{"compound": "SrMgTe2", "space_group": "P21/c", "method": "HSE06", "computed minimum direct band gap [eV]": 2.71}
{"compound": "TlBiO2(NO3)2", "space_group": "P2/c", "method": "HSE06", "computed minimum direct band gap [eV]": 2.89}